Sm2Co(SO4)2(TeO3)2 in P-1, triclinic by r²SCAN+U → mean spins with what they induce (Co) 3 μB
YMn3(BO3)4 in R3, rhombohedral by r²SCAN+U → mean spins with what they induce (Mn) 4 μB
C15H10MnO7 in C2/c, monoclinic by r²SCAN+rVV10 → mean spins with what they induce (Mn) 5 μB
CoMnB2O5 in P-1, triclinic by r²SCAN+U → mean spins with what they induce (Co) 3 μB, mean spins with what they induce (Mn) 5 μB
K2ReI2Cl4 in I4/mmm, tetragonal by r²SCAN+rVV10 → mean spins with what they induce (Re) 3 μB
NaNiAsO4 in R-3, rhombohedral by r²SCAN+U → mean spins with what they induce (Ni) 2 μB
calcium technetium chloride CaTcCl6 in C2/m, monoclinic by r²SCAN+rVV10 → mean spins with what they induce (Tc) 3 μB
calcium lanthanum ruthenium oxide CaLa2RuO6 in P21/c, monoclinic by r2SCAN meta-GGA → mean spins with what they induce (Ru) 2 μB
zinc gold fluoride ZnAuF6 in R-3, rhombohedral by r2SCAN meta-GGA → mean spins with what they induce (Au) 1 μB
barium nickel iridium oxide BaNiIrO6 in P312, trigonal by r²SCAN+U → mean spins with what they induce (Ir) 3 μB
PbMoP2O8 in C2/c, monoclinic by r²SCAN+U → mean spins with what they induce (Mo) 2 μB
V2Pd2Pt in Cmmm by r2SCAN meta-GGA (remark: The state that began with all its spins parallel has lost its moments, and lies 65 meV per spin above this order in r2SCAN, which is far less than parallel spins do in the model. So its spins don't follow the model, and none of these values can be relied on) → mean spins with what they induce (V) 1.3 μB
potassium manganese chloride K4MnCl6 in Im-3m, cubic by r²SCAN+U+rVV10 → mean spins with what they induce (Mn) 5 μB
maricite-type NaFePO4 by r²SCAN+U → mean spins with what they induce (Fe) 4 μB
AgFeGe2O6 in C2/c, monoclinic by r2SCAN meta-GGA → mean spins with what they induce (Fe) 4.94 μB
RbNiIrCl6 in P312 by r²SCAN+U+rVV10 → mean spins with what they induce (Ni) 2 μB
HfTaFe in I4mm by r2SCAN meta-GGA → mean spins with what they induce (Fe) 0.86 μB
intermetallic CoNiZn2 in I4/mmm, tetragonal by r2SCAN meta-GGA → mean spins with what they induce (Co) 1.79 μB
Mn2SnS4 in Cmmm by r2SCAN meta-GGA → mean spins with what they induce (Mn) 4.84 μB
Ba2La2CoTe2O12 in R-3, rhombohedral by r²SCAN+U → mean spins with what they induce (Co) 3 μB
chromium tantalum oxide CrTaO4 in P2/c, monoclinic by r²SCAN+U → mean spins with what they induce (Cr) 3 μB
aubertite (CuAl(SO4)2Cl·14H2O) by r²SCAN+U+rVV10 → mean spins with what they induce (Cu) 1 μB
potassium nickel chromium selenide K2NiCr2Se6 in C2/m, monoclinic by r2SCAN meta-GGA → mean spins with what they induce (Cr) 3 μB
strontium cobalt iron oxide Sr2CoFeO6 in Cmmm, orthorhombic by r2SCAN meta-GGA → mean spins with what they induce (Co) 3.12 μB, mean spins with what they induce (Fe) 3.77 μB
sodium nickel aluminum fluoride Na2NiAlF7 in Imma, orthorhombic by r²SCAN+U → mean spins with what they induce (Ni) 2 μB
Sr3CoPtO6 in C2/c by r²SCAN+U → mean spins with what they induce (Co) 3 μB
strontium silver fluoride Sr2AgF6 in Cmce, orthorhombic by r2SCAN meta-GGA → mean spins with what they induce (Ag) 1 μB
Rb2MnCrS4 in Fddd by r2SCAN meta-GGA → mean spins with what they induce (Mn) 4.55 μB, mean spins with what they induce (Cr) 1.57 μB
lanthanum magnesium vanadium oxide La2MgVO6 in P21/c, monoclinic by r²SCAN+U → mean spins with what they induce (V) 1 μB
Bi2NiGeO6 in R3, rhombohedral by r²SCAN+U → mean spins with what they induce (Ni) 2 μB
neodymium magnesium iridium oxide Nd2MgIrO6 in P21/c, monoclinic by r2SCAN meta-GGA → mean spins with what they induce (Ir) 1 μB
calcium manganese oxide Ca4MnO5 in I4/m, tetragonal by r²SCAN+U → mean spins with what they induce (Mn) 5 μB